Compound & Theory & Transition level referenced to the VBM [eV] & Voltage at open circuit [V] \\
\hline
Sr in 400 nm of Ga21In15N36, doped to 1e17 cm⁻³ & VASP (PBE+U) & 0.7318 & 1.37 \\